Simulation summary

Within r2SCAN, zinc platinum oxide (ZnPt12O16) (space group Fm-3) is found to have a shear elastic modulus of 66.5 GPa, a modulus of elasticity of 182 GPa, a ν of 0.37, a ρ of 12.4 g/cm3, a hydrostatic bulk modulus of 235 GPa and an A^U of 0.21.

intermetallic Cu3AgZn4 (space group P4/mmm) was studied in r2SCAN, where its shear elastic modulus equals 33.5 GPa, its modulus of elasticity equals 92.2 GPa, its ν equals 0.38, its ρ equals 8.78 g/cm3, its hydrostatic bulk modulus equals 127 GPa and its A^U equals 15.

silver nickel selenide (AgNi2Se3) (space group P-3m1) was studied in r2SCAN, where its shear elastic modulus equals 23.2 GPa, its modulus of elasticity equals 62.3 GPa, its ν equals 0.34, its ρ equals 6.96 g/cm3, its hydrostatic bulk modulus equals 63.1 GPa and its A^U equals 1.7.

intermetallic ScCuAgIn (space group F-43m) was studied in r2SCAN, where its shear elastic modulus equals 36.4 GPa, its modulus of elasticity equals 97.5 GPa, its ν equals 0.34, its ρ equals 7.77 g/cm3, its hydrostatic bulk modulus equals 101 GPa and its A^U equals 3.2.

Within r2SCAN, AuP (space group Imma) is found to have a shear elastic modulus of 23.4 GPa, a modulus of elasticity of 60.5 GPa, a ν of 0.29, a ρ of 8.30 g/cm3, a hydrostatic bulk modulus of 10.7 GPa and an A^U of 25.

Within r2SCAN, CoPt9Cu2 (space group P4/mmm) is found to have a shear elastic modulus of 83.1 GPa, a modulus of elasticity of 224 GPa, a ν of 0.35, a ρ of 18.6 g/cm3, a hydrostatic bulk modulus of 245 GPa and an A^U of 0.37.

Within r2SCAN+rVV10, mercury bismuth antimonide (Hg3Bi4Sb2) (space group P-1) is found to have a shear elastic modulus of 10.3 GPa, a modulus of elasticity of 27.3 GPa, a ν of 0.32, a ρ of 10.1 g/cm3, a hydrostatic bulk modulus of 24.7 GPa and an A^U of 5.3.

Within r2SCAN, intermetallic Th2Fe17 (space group R-3m) is found to have a shear elastic modulus of 57 GPa and a modulus of elasticity of 149 GPa.

Within r2SCAN, erbium chromium boride (ErCrB4) (space group Pbam) is found to have a shear elastic modulus of 218 GPa, a modulus of elasticity of 486 GPa, a ν of 0.12, a ρ of 7.54 g/cm3, a hydrostatic bulk modulus of 209 GPa and an A^U of 0.06.

Bi7Ir3O18 (space group Cm) was studied in r2SCAN, where its shear elastic modulus equals 51.4 GPa, its modulus of elasticity equals 130 GPa, its ν equals 0.27, its ρ equals 9.90 g/cm3, its hydrostatic bulk modulus equals 82.9 GPa and its A^U equals 1.3.

Within r2SCAN, manganese iron silicide (MnFeSi2) (space group P2_1) is found to have a shear elastic modulus of 118 GPa and a modulus of elasticity of 294 GPa.

strontium molybdenum oxide (Sr3Mo2O7) (space group Immm) was studied in r2SCAN+U, where its shear elastic modulus equals 78.7 GPa, its modulus of elasticity equals 202 GPa, its ν equals 0.28, its ρ equals 5.72 g/cm3, its hydrostatic bulk modulus equals 154 GPa and its A^U equals 0.47.

MnP-type PtGe (space group Pnma) was studied in r2SCAN, where its shear elastic modulus equals 63 GPa and its modulus of elasticity equals 167 GPa.

Within r2SCAN, titanium tungsten boride (TiWB2) (space group Amm2) is found to have a shear elastic modulus of 240 GPa and a modulus of elasticity of 565 GPa.

Within r2SCAN, Ba3Sr2In4 (space group P-3m1) is found to have a shear elastic modulus of 13.5 GPa, a modulus of elasticity of 33.3 GPa, a ν of 0.23, a ρ of 5.06 g/cm3, a hydrostatic bulk modulus of 20.6 GPa and an A^U of 0.63.

fergusonite LaNbO4 (space group C2/c) was studied in r2SCAN, where its shear elastic modulus equals 39 GPa and its modulus of elasticity equals 103 GPa.

C11H12O2S2 (space group P2_1) was studied in r2SCAN+rVV10, where its shear elastic modulus equals 3.7 GPa, its modulus of elasticity equals 10.0 GPa, its ν equals 0.35, its ρ equals 1.50 g/cm3, its hydrostatic bulk modulus equals 10.1 GPa and its A^U equals 5.9.

Within r2SCAN, intermetallic Y2ScPt2In3 (space group Amm2) is found to have a shear elastic modulus of 40.1 GPa, a modulus of elasticity of 105 GPa, a ν of 0.31, a ρ of 8.91 g/cm3, a hydrostatic bulk modulus of 90.9 GPa and an A^U of 0.37.

Within r2SCAN+rVV10, NaTlSe (space group P3m1) is found to have a shear elastic modulus of 7 GPa and a modulus of elasticity of 19 GPa.

Within r2SCAN, intermetallic Sr4Pd2Ag5 (space group P2/m) is found to have a shear elastic modulus of 16.6 GPa, a modulus of elasticity of 44.2 GPa, a ν of 0.33, a ρ of 6.44 g/cm3, a hydrostatic bulk modulus of 42.7 GPa and an A^U of 1.0.

Within r2SCAN, intermetallic Ti5Ni3 (space group P4/mmm) is found to have a shear elastic modulus of 57 GPa and a modulus of elasticity of 152 GPa.

Within r2SCAN, niobium gallium carbide (Nb3GaC) (space group Cmcm) is found to have a shear elastic modulus of 99 GPa and a modulus of elasticity of 256 GPa.

scandium bismuth selenide (Sc4Bi3Se) (space group Cmmm) was studied in r2SCAN+rVV10, where its shear elastic modulus equals 41.8 GPa, its modulus of elasticity equals 105 GPa, its ν equals 0.25, its ρ equals 7.32 g/cm3, its hydrostatic bulk modulus equals 70.0 GPa and its A^U equals 0.86.

technetium phosphide (Tc3P) (space group I-42m) was studied in r2SCAN, where its shear elastic modulus equals 99 GPa and its modulus of elasticity equals 265 GPa.